Computed values

[r²SCAN] HgCd4F10 in R-3m: density-of-states mass of conduction electrons = 0.61 m_e, effective density of states at the conduction band edge at room temperature = 1.2e+19 cm⁻³, energy distance from the lowest conduction band to the next = 1.13 eV, mh* = 4.4 m_e, mh* (DOS) = 6.1 m_e, effective density of states in the valence band at room temperature = 3.8e+20 cm⁻³
[r²SCAN+rVV10] triclinic C8H28Cu2N12O6S6 in P-1: density-of-states mass of conduction electrons = 15 m_e, effective density of states at the conduction band edge at room temperature = 1.5e+21 cm⁻³, energy distance from the lowest conduction band to the next = 0.60 eV, mh* (DOS) = 14 m_e, effective density of states in the valence band at room temperature = 1.3e+21 cm⁻³, energy spacing of the two uppermost valence bands = 0.25 eV